Within DFT (r2SCAN), SrRuF6 [R-3m] is found to have an electron effective mass of 24.00 m₀.
Within SOGGA, rhombohedral Pb₂LaTaO₆ [R3̄] is found to have an electron effective mass of 0.46 m₀.
tetragonal PrBi₂O₄Br [P4/mmm] was studied in DFT (r2SCAN), where its electron effective mass equals 0.28 m₀.
monoclinic Sr₂ZnMoO₆ [P2₁/c] was studied in DFT (r2SCAN), where its electron effective mass equals 2.20 m₀.
triclinic HfZrTiTeO₅ [P1] was studied in DFT (r2SCAN), where its electron effective mass equals 2.65 m₀.
Within DFT-PBEsol, Cs2NaRhCl6 [P-3m1] (remark: doubtful) is found to have an electron effective mass of 1.66 m₀.
Within HSE06+D3(BJ), monoclinic C₂H₆Cd [P2₁/c] is found to have an electron effective mass of 0.80 m₀.
Within r2SCAN+D3(BJ), monoclinic As₄Se₃Te₃ [Cm] is found to have an electron effective mass of 0.13 m₀.
Within r2SCAN+D3(BJ)-ATM, trigonal CsIrSe₂ [P3̄m1] is found to have an electron effective mass of 0.43 m₀.
Within hybrid DFT (HSE06), Mg2AuAlTe4 [I-42m] is found to have an electron effective mass of 0.14 m₀.
orthorhombic BaZn₃O₄ [Cmmm] was studied in HSE12s, where its electron effective mass equals 0.37 m₀.
Within r2SCAN+rVV10, monoclinic Na₅InBr₆ [C2/m] is found to have an electron effective mass of 0.73 m₀.
Within DFT (r2SCAN), tetragonal magnesium selenate [I4̄] is found to have an electron effective mass of 0.67 m₀.
trigonal Mg₂BeCd₃Se₆ [P3m1] was studied in DFT (r2SCAN), where its electron effective mass equals 0.17 m₀.
Within DFT (r2SCAN), cubic barium calcium tungstate [Fm3̄m] is found to have an electron effective mass of 0.88 m₀.
Within DFT (r2SCAN), Rb2PtC2 [P-3m1] is found to have an electron effective mass of 0.33 m₀.
Within hybrid DFT (HSE06), MgPb2ZnS4 [I-4] is found to have an electron effective mass of 0.48 m₀.
Within r2SCAN+D3(BJ), monoclinic C₂₆H₁₆O₂ [P2₁/c] (+3% biaxial strain in the (010) plane, other dimensions held) is found to have an electron effective mass of 1.97 m₀.
trigonal KLiGeF₆ [P312] was studied in AK13, where its electron effective mass equals 2.23 m₀.
Within DFT (r2SCAN), monoclinic ScInAl₂N₄ [C2/m] is found to have an electron effective mass of 0.61 m₀.
hexagonal W₂MoSe₆ [P6̄m2] (-1.5% biaxial strain in the (0001) plane) was studied in rev-vdW-DF2, where its electron effective mass equals 0.52 m₀.
Within DFT (r2SCAN), Mg4HgTe5 [R3m] is found to have an electron effective mass of 0.14 m₀.
Within DFT (r2SCAN), monoclinic Li₂Ca₂IrO₆ [C2/m] is found to have an electron effective mass of 9.20 m₀.
Within r2SCAN, without spin-orbit coupling, GeIBr [P3m1] is found to have an electron effective mass of 0.39 m₀.